Computed values

With HSE06, we obtain for In on Sr's site in Sr2InTaO6 (space group C2/m) a transition level above valence band (+1/-1) of 3.31 eV, a transition level below conduction band (+1/-1) of 2.42 eV, a transition level above valence band (-1/-3) of 5.11 eV and a transition level below conduction band (-1/-3) of 0.62 eV. Calculations on monoclinic Na2Cs2B10O17 (space group C2/c, monoclinic) with r2SCAN shifted to the HSE06 gap yield a refractive index at long wavelengths of 1.55, an electronic permittivity of 2.42, a refractive index at 589 nm of 1.57, a birefringence at long wavelengths of 0.057, a birefringence at 589 nm of 0.059 and a Abbe number of 79. Calculations on SiS2-type BeBr2 (120) (top layer Br, then Be2Br2) with r2SCAN+rVV10 yield a tensile surface stress averaged over directions of 0.0 N/m. Calculations on monoclinic CsB6As5 (space group C2/m, monoclinic) with HSE06 yield a calculated band gap of 1.79 eV. With r2SCAN+rVV10, we obtain for monoclinic C9H6Cd2Cl3N7 (space group P21, monoclinic) an electrons per atom (filled shells, H 1s) of 0.7, a band centre from the valence band top (filled shells, H 1s) of -6.05 eV, an electrons per atom (filled shells, Cl 3p) of 5.7 and a band centre from the valence band top (filled shells, Cl 3p) of -1.37 eV. With r2SCAN+SOC, we obtain for tetragonal IrB (100) (space group P4/nmm, tetragonal) (8.5 Å thin film) a work function of 5.18 eV. With r2SCAN+U, we obtain for rhombohedral MnNiCa3O6 (space group R-3c, rhombohedral) a rms displacement along one axis at 0 K (Ca) of 0.046 Å, a rms displacement along one axis at 0 K (Ni) of 0.042 Å, a rms displacement along one axis at 0 K (Mn) of 0.034 Å and a rms displacement along one axis at 0 K (O) of 0.056 Å. Calculations on orthorhombic Pt2Si (space group Immm, orthorhombic) with PBEsol yield a density of states within about 0.2 eV of the Fermi level of 0.361 states/eV per atom, a mean Fermi velocity of 7.386 10⁵ m/s, a Drude plasma energy (mean over directions) of 6.799 eV and a resistivity times mean free path, ρλ (mean over directions) of 9.624 10⁻¹⁶ Ω m². Calculations on tetragonal RbCO (space group I4/mmm, tetragonal) with r²SCAN yield a mean Bader charge (Rb) of 0.86 e, a mean Bader charge (C) of 0.47 e and a mean Bader charge (O) of -1.32 e. With r2SCAN+rVV10, we obtain for an orthorhombic Mo2C(111)/tetragonal NbAs(001) junction a shortest distance across of 2.20 Å. Calculations on beta-MgAgSb (space group P4/nmm) with r²SCAN yield a formation energy of -0.24 eV per atom. Calculations on rhombohedral Bi6GeSe10 (space group R-3m, rhombohedral) with HSE06 + spin-orbit coupling yield a undoped Seebeck coefficient (a, 300 K) of -116 μV/K, a undoped Seebeck coefficient (a, 600 K) of -102 μV/K and a undoped Seebeck coefficient (a, 900 K) of -99 μV/K.